{"compound": "strontium carbonate (SrCO3)", "space_group": "Imm2", "system": "substitutional B on the C site (B_C), 1 in 8", "method": "PET-OMat-S (machine-learned potential)", "substitutional energy [eV]": -1.37}
{"compound": "Pt5Ni7", "space_group": "C2/m", "system": "substitutional Cu on the Ni site (Cu_Ni) (site 2 of 3), 1 in 21", "method": "SevenNet-0 (machine-learned potential)", "substitutional energy [eV]": -0.18}
{"compound": "Pt3CuAl2", "space_group": "P4/mmm", "system": "Zn substituting for Cu, 1 in 4", "method": "PET-OMat-S (machine-learned potential)", "substitutional energy [eV]": -0.57}
{"compound": "Mg6Ir2Ag", "space_group": "P-3m1", "system": "substitutional Al on the Mg site (Al_Mg) (next to 4 Ir and 10 Mg), 1 in 24", "method": "DFT (PBEsol)", "substitutional energy [eV]": -0.30}
{"compound": "Hf3TiAl8", "space_group": "R3m", "system": "substitutional Sc on the Ti site (Sc_Ti), 1 in 4", "method": "HSE06 hybrid DFT", "substitutional energy [eV]": -0.38}
{"compound": "Pd3Au8", "space_group": "C2/m", "system": "Cd substituting for Au (site 3 of 4), 1 in 24", "method": "MACE-MPA-0 (machine-learned potential)", "substitutional energy [eV]": -0.70}
{"compound": "Ba4NiSbO8", "space_group": "P2/m", "system": "substitutional Sr on the Ba site (Sr_Ba) (site 2 of 2), 1 in 8", "method": "DFT (PBEsol)", "remark": "doubtful: it relaxed to a cell whose proportions differ from the given one's by over 8%", "substitutional energy [eV]": -0.08}
{"compound": "cubic palladium diselenide", "system": "substitutional In on the Pd site (In_Pd), 1 in 8", "method": "HSE06 hybrid DFT", "substitutional energy [eV]": 0.06}
{"compound": "MgCu2SiS3Se", "space_group": "Cm", "system": "substitutional Te on the S site (Te_S) (site 2 of 2), 1 in 12", "method": "HSE06 hybrid DFT", "substitutional energy [eV]": 1.23}
{"compound": "Cd2Hg2Zn3Te7", "space_group": "Cm", "system": "As substituting for Te (site 2 of 7), 1 in 21", "method": "r2SCAN meta-GGA", "substitutional energy [eV]": 1.20}
{"compound": "Zr2TiSe3Te3", "space_group": "Cm", "system": "substitutional Br on the Se site (Br_Se) (next to 3 Zr), 1 in 9", "method": "r2SCAN meta-GGA", "remark": "doubtful: it includes the strain energy of another functional's geometry", "substitutional energy [eV]": -0.17}
{"compound": "ScSe2", "system": "substitutional Y on the Sc site (Y_Sc) in a sheet, 1 in 12", "method": "DFT (PBEsol)", "substitutional energy [eV]": -0.30}
{"compound": "KCuBi2S4", "space_group": "P21", "system": "Ag substituting for K, 1 in 4", "method": "r²SCAN+D3(BJ)-ATM+SOC", "remark": "doubtful: it includes the strain energy of another functional's geometry", "substitutional energy [eV]": 3.16}
{"compound": "LaAg8Cu4", "space_group": "C2/m", "system": "substitutional Pt on the Ag site (Pt_Ag) (14-fold site), 1 in 16", "method": "PET-MAD-S 1.6 (machine-learned potential)", "substitutional energy [eV]": -0.67}
{"compound": "bixbyite In2O3", "space_group": "Ia-3", "system": "Mn substituting for In (site 1 of 2), 1 in 16", "method": "HSE06 hybrid DFT", "remark": "doubtful: it includes the strain energy of another functional's geometry", "substitutional energy [eV]": -0.11}
{"compound": "Pt5Cu4", "space_group": "P1", "system": "substitutional Zn on the Cu site (Zn_Cu) (site 1 of 4), 1 in 16", "method": "r2SCAN meta-GGA", "substitutional energy [eV]": -0.79}
{"compound": "Ag3AuSe2", "space_group": "I4132", "system": "Pb substituting for Au, 1 in 4", "method": "HSE06 hybrid DFT", "remark": "doubtful: it includes the strain energy of another functional's geometry", "substitutional energy [eV]": 1.46}
{"compound": "pentatantalum trisilicide (Ta5Si3)", "space_group": "Fmmm", "system": "substitutional Pb on the Ta site (Pb_Ta) (11-fold site), 1 in 20", "method": "TM", "remark": "doubtful: it includes the strain energy of another functional's geometry", "substitutional energy [eV]": 4.46}
{"compound": "CaMgNi2In4", "space_group": "Amm2", "system": "substitutional Ba on the Ca site (Ba_Ca), 1 in 4", "method": "BEEF-vdW", "remark": "doubtful: it includes the strain energy of another functional's geometry", "substitutional energy [eV]": 0.42}